Simulation summary

## Ba2Au3ZnIn4 (P-4m2)
r²SCAN results
Drude plasma frequency: 4.59 eV
rms band velocity at the Fermi level: 6.38 ×10⁵ m/s
ρ·λ: 15.9 ×10⁻¹⁶ Ω m²
lowest plasma frequency ωp: 3.73 eV
maximum plasma frequency: 4.97 eV
electrical resistivity times electron mean free path (ρ·λ) for transport along the best axis: 12.8 ×10⁻¹⁶ Ω m²

## MgTi3Pd12 (P4/mmm)
r²SCAN results
shear modulus: 76.0 GPa
Young modulus: 200 GPa
lateral contraction ratio ν: 0.31
ρ_calc: 10.1 g/cm3
K: 177 GPa
A^U: 0.85

## V6SnSb (Pm-3)
GGA-PBEsol results
formation energy per atom: -0.19 eV per atom

## Na5AuSb2 (R-3m)
r2SCAN+rVV10 results
formation energy relative to the convex hull: 11 meV/atom
cohesive energy: 2.41 eV per atom
ρ_calc: 4.30 g/cm3
DFT+SOC formation energy: -0.522 eV per atom

## baddeleyite-type tantalum oxynitride, erbium replacing tantalum
r2SCAN with HSE06 band edges results
ZPL energy for electron capture by the +2 charge state: 2.44 eV
reorganization energy for electron capture by the q = +2 defect: 0.66 eV
mean phonon energy Eph for capture of an electron by the +2 charge state: 91 meV
HR factor S, lower limit (e⁻ capture, charge state +2): 7.2
classical barrier for electron capture by multiphonon emission at a center of charge +2: 1.21 eV
peak photon energy emitted if electron capture by the +2 charge state is radiative: 1.78 eV

## Ag2HgSiTeSe3 (Cm)
HSE06 with spin–orbit coupling results
largest principal value of the undoped σ/τ tensor at 600 K: 0.0031 ×10¹⁸ per Ω m s
largest principal value of the undoped σ/τ tensor at 900 K: 0.076 ×10¹⁸ per Ω m s
undoped σ/τ along the second-best conducting axis at 600 K: 0.0020 ×10¹⁸ per Ω m s
undoped σ/τ along the second-best conducting axis at 900 K: 0.049 ×10¹⁸ per Ω m s
electrical conductivity divided by relaxation time (undoped, third-best conducting axis, 600 K): 0.0018 ×10¹⁸ per Ω m s
electrical conductivity divided by relaxation time (undoped, third-best conducting axis, 900 K): 0.042 ×10¹⁸ per Ω m s

## Li2AlO(BO3) (P21/c)
r²SCAN results
average Bader charge of Li: 0.90 e
average Bader charge of Al: 2.57 e
average Bader charge of B: 2.42 e
average Bader charge of O: -1.70 e

## β-RbNdMo2O8
r²SCAN results
remark: 4f levels left out
pressure coefficient of the band gap dE_g/dP: -13.8 meV/GPa
calculated bandgap volume deformation potential αV: 0.38 eV
calculated direct-gap volume deformation potential aV: 0.38 eV
K: 27.8 GPa

## Y3Mg3NiPt2 (P-62m)
r²SCAN results
remark: metallic, and in good metals electrons carry most of the heat
bulk-to-shear modulus ratio: 3.56
longitudinal wave velocity: 4.08 km s⁻¹
sound velocity vT (shear mode): 1.85 km s⁻¹
Debye velocity: 2.08 km s⁻¹
Debye temp.: 225 K
amorphous limit of the lattice thermal conductivity: 0.57 W/m·K

## NaF(100) (Fm-3m)/HfO2(111) (Fm-3m) interface
r2SCAN+rVV10 with HSE06 band edges results
VBO (NaF − HfO2): -2.39 eV
CBO (NaF − HfO2): 1.02 eV

## HfO2 (C2/m)
r²SCAN results
stiffness matrix element C11: 298 GPa
stiffness matrix element C12: 130 GPa
stiffness matrix element C13: 122 GPa
stiffness matrix element C22: 305 GPa
stiffness matrix element C23: 93.5 GPa
stiffness matrix element C33: 362 GPa

## RbScAs2O7 (P21/c)
r²SCAN results
mean Rb Bader volume: 27.1 Å^3
mean Sc Bader volume: 8.4 Å^3
mean As Bader volume: 7.9 Å^3
mean O Bader volume: 17.1 Å^3

## CaCu2O3 (Cmmm)
HSE results
calculated smallest direct band-gap energy Eg,dir: 3.57 eV

## La6P2SeS3 (C2)
PET-OMAD-S (machine-learned potential) results
cell volume per atom: 25.8 Å³ per atom

## Al(111) on CoSi(001) (FeSi structure)
r2SCAN+rVV10 results
interface spacing: 1.88 Å

## La4Ni3Pt (Pmm2)
r²SCAN results
stiffness matrix element C44: 29.1 GPa
stiffness matrix element C55: 13.7 GPa
stiffness matrix element C66: 16.4 GPa

## Au2BrI (P-421m)
r²SCAN results
remark: doubtful
electron effective mass m*: 0.58 m₀

## Y2CSe (P63/mmc)
r²SCAN results
shear modulus: 73 GPa
Young modulus: 177 GPa

## YAl4N5 (Pca21)
r²SCAN results
formation energy per atom: -1.66 eV per atom

## Ge2Sb2Te5(0001) (P-3m1) on a GaSb(111)A (F-43m) substrate
r2SCAN+rVV10 results
W_sep: 0.47 J/m²
minimum interfacial distance: 2.87 Å
potential step due to the interface dipole: 0.21 eV

## ZnMnRuO6 (P42nm)
HSE results
calculated smallest direct band-gap energy Eg,dir: 1.23 eV

## TiNi6Cu (P4/mmm)
r²SCAN results
width of the hyperbolic frequency range: 0.00 eV
average interband dielectric loss factor ε″ over the 800–2500 nm band: 53

## Mo4Pd3Pt (Fmm2)
r²SCAN results
calculated electronic band gap: 0.00 eV

## olivine Tm2ZnS4
r2SCAN shifted to the HSE06 gap results
a-axis refractive index at 589 nm: 2.42
refractive index for 589 nm light polarised parallel to the b-axis: 2.44
nc(589 nm): 2.43

## CuMgO2 (I41/amd)
r²SCAN results
cell volume per atom: 9.7 Å³ per atom

## Na2Mg2RuH8 (Pbam)
r²SCAN results
Fröhlich α (holes): 6.54
effective LO phonon energy ħω_LO: 58 meV

## TiMoSi (P-62m), (10-10) facet, slab thickness = 11.9 Å
PET-OMat-S (machine-learned potential) results
surface formation energy: 2.35 J/m²

## BaSr3Ti4O12 (P4/mmm), conduction electrons
r2SCAN with spin–orbit coupling results
Seebeck coefficient (1e+18 cm⁻³ doping, 300 K): -603 uV/K
Seebeck coefficient (1e+19 cm⁻³ doping, 300 K): -406 uV/K
Seebeck coefficient (1e+20 cm⁻³ doping, 300 K): -219 uV/K
Seebeck coefficient (1e+21 cm⁻³ doping, 300 K): -83 uV/K

## a-GeTeSeS (atomic ratio Ge:Te:Se:S = 22:28:25:25)
r2SCAN with HSE06's shift results
remark: a learned potential made the glass
index of refraction (n) for 1550 nm light: 2.724

## HoIrGe2 (Immm), 193Ir Mössbauer resonance
r²SCAN results
isomer shift (IS) at the Ir site relative to Ir metal: 0.21 mm/s

## CaV2O4 (P21/c)
r2SCAN+U results
EFG tensor eigenvalue Vzz for Ca: -1.30 ×10²¹ V/m²
EFG asymmetry (Ca): 0.71
absolute value of eQV_zz/h at the calcium nucleus: 1.28 MHz
highest Ca NQR frequency: 0.260 MHz

## Ca2PdP (P21/m)
r²SCAN results
width of the hyperbolic frequency range: 0.11 eV
average interband dielectric loss factor ε″ over the 800–2500 nm band: 6.6